Simulation summary

r²SCAN+rVV10 gives RbNaCd2Cl6 (space group C2/c) an energy above hull of 111 meV/atom, a cohesive energy of 2.91 eV/atom and a density of 2.96 g/cm³.